r2SCAN run on ScTa2Ir9 (P4/mmm, tetragonal) finished: ⟨ε2^inter⟩ (800–2500 nm) = 31
r2SCAN run on MgCu2Au6 (C2/m, monoclinic) finished: ⟨ε2^inter⟩ (800–2500 nm) = 39
r2SCAN run on Y2FePtC (P4/mmm, tetragonal) finished: ⟨ε2^inter⟩ (800–2500 nm) = 22
r2SCAN run on Sc3NiAl2 (P4/mmm) finished: ⟨ε2^inter⟩ (800–2500 nm) = 30
r2SCAN run on La2AlSn2 (Immm, orthorhombic) finished: ⟨ε2^inter⟩ (800–2500 nm) = 25
r2SCAN run on V3Cr2Rh (P4/mmm, tetragonal) finished: ⟨ε2^inter⟩ (800–2500 nm) = 42
r2SCAN run on NbRuSi (Ima2, orthorhombic) finished: ⟨ε2^inter⟩ (800–2500 nm) = 37
r2SCAN run on Pd4CuInP (P4/mmm, tetragonal) finished: ⟨ε2^inter⟩ (800–2500 nm) = 31
r2SCAN+rVV10 run on samarium ditelluride (SmTe2) (P4/nmm, tetragonal) finished: ⟨ε2^inter⟩ (800–2500 nm) = 2.1
r2SCAN+rVV10 run on Ba2PtAuAs2 (P-6m2) finished: ⟨ε2^inter⟩ (800–2500 nm) = 13
r2SCAN run on Sc4CS2 (Cmmm, orthorhombic) finished: ⟨ε2^inter⟩ (800–2500 nm) = 17
r2SCAN run on Ti4C2P (Cmcm) finished: ⟨ε2^inter⟩ (800–2500 nm) = 36